HSE06 + spin-orbit coupling run on monoclinic Ge1 O2 in C2, holes (remark: The holes are so heavy that they may hop rather than move in bands, which the calculation assumes) finished: Seebeck coefficient α for a doping density of 1e+18/cm³ at 600 K = 815 μV/K, Seebeck coefficient α for a doping density of 1e+19/cm³ at 600 K = 616 μV/K, Seebeck coefficient α for a doping density of 1e+20/cm³ at 600 K = 418 μV/K, Seebeck coefficient α for a doping density of 1e+21/cm³ at 600 K = 224 μV/K
r2SCAN + spin-orbit coupling run on triclinic Cs2 Hg3 S8 Sn2 in P-1, electrons finished: Seebeck coefficient α for a doping density of 1e+18/cm³ at 600 K = -453 μV/K, Seebeck coefficient α for a doping density of 1e+19/cm³ at 600 K = -260 μV/K, Seebeck coefficient α for a doping density of 1e+20/cm³ at 600 K = -100 μV/K
HSE06 + spin-orbit coupling run on orthorhombic Al1 Cu1 Hg2 Te4 in Pmn2_1, holes finished: Seebeck coefficient α for a doping density of 1e+18/cm³ at 600 K = 519 μV/K, Seebeck coefficient α for a doping density of 1e+19/cm³ at 600 K = 328 μV/K, Seebeck coefficient α for a doping density of 1e+20/cm³ at 600 K = 169 μV/K, Seebeck coefficient α for a doping density of 1e+21/cm³ at 600 K = 47 μV/K
r2SCAN + spin-orbit coupling run on trigonal ordered MoSe1.5S0.5 in P3m1, electrons (remark: The undoped crystal's own electrons and holes change the coefficient by 10 μV/K or more up to 10¹⁹ per cm³ at 900 K, and the second set's often at heavier doping and lower temperature too. Those values hang on the gap, and on giving electrons and holes the same relaxation time. r2SCAN usually makes a gap too narrow. HSE06 gives these bands a gap of 1.19 eV) finished: Seebeck coefficient α for a doping density of 1e+18/cm³ at 600 K = -666 μV/K, Seebeck coefficient α for a doping density of 1e+19/cm³ at 600 K = -470 μV/K, Seebeck coefficient α for a doping density of 1e+20/cm³ at 600 K = -279 μV/K, Seebeck coefficient α for a doping density of 1e+21/cm³ at 600 K = -119 μV/K
DFT-HSE06 run on tetragonal Cd1 Ge2 Tm2 in P4/mbm, holes finished: Seebeck coefficient α for a doping density of 1e+18/cm³ at 600 K = 2 μV/K, Seebeck coefficient α for a doping density of 1e+19/cm³ at 600 K = 2 μV/K, Seebeck coefficient α for a doping density of 1e+20/cm³ at 600 K = 2 μV/K, Seebeck coefficient α for a doping density of 1e+21/cm³ at 600 K = 3 μV/K
HSE06 + spin-orbit coupling run on IrSb2 in P21/c, electrons finished: Seebeck coefficient α for a doping density of 1e+18/cm³ at 600 K = -687 μV/K, Seebeck coefficient α for a doping density of 1e+19/cm³ at 600 K = -503 μV/K, Seebeck coefficient α for a doping density of 1e+20/cm³ at 600 K = -306 μV/K, Seebeck coefficient α for a doping density of 1e+21/cm³ at 600 K = -122 μV/K
HSE06 + spin-orbit coupling run on monoclinic Al2 O3 in C2/m, holes finished: Seebeck coefficient α for a doping density of 1e+18/cm³ at 600 K = 776 μV/K, Seebeck coefficient α for a doping density of 1e+19/cm³ at 600 K = 578 μV/K, Seebeck coefficient α for a doping density of 1e+20/cm³ at 600 K = 379 μV/K, Seebeck coefficient α for a doping density of 1e+21/cm³ at 600 K = 173 μV/K
r2SCAN + spin-orbit coupling run on cubic Ba6 O8 Zr1 in Fm-3m, holes finished: Seebeck coefficient α for a doping density of 1e+18/cm³ at 600 K = 778 μV/K, Seebeck coefficient α for a doping density of 1e+19/cm³ at 600 K = 580 μV/K, Seebeck coefficient α for a doping density of 1e+20/cm³ at 600 K = 384 μV/K, Seebeck coefficient α for a doping density of 1e+21/cm³ at 600 K = 198 μV/K